Computed values

With r2SCAN+rVV10, we obtain for amorphous Si0.94La0.06O1.09N0.59 (remark: a learned potential made the glass) a density of 2.80 g/cm³.
Calculations on magnesium platinum silicide (Mg2Pt5Si3) (P4/mbm) with r2SCAN+rVV10 yield a density of 12.02 g/cm³, an energy above competing phases of 178 meV/atom, a cohesive energy of 5.49 eV/atom and a states at Fermi level of 0.33 per eV per atom.
Calculations on cobalt vanadium telluride (Co2VTe2) (Pnma) with r2SCAN+rVV10 yield a density of 7.55 g/cm³, an energy above competing phases of 198 meV/atom, a cohesive energy of 4.12 eV/atom and a states at Fermi level of 0.48 per eV per atom.
With r2SCAN, we obtain for the Fe-In-Ga compound Fe13In2Ga (Amm2) a density of 8.178 g/cm³, a mean distance to the nearest neighbour of 2.496 Å, a lattice constant a of 8.334 Å, a lattice constant b of 5.841 Å, a lattice constant c of 8.555 Å and a mean distance from Ga to its 14 nearest neighbours of 2.759 Å.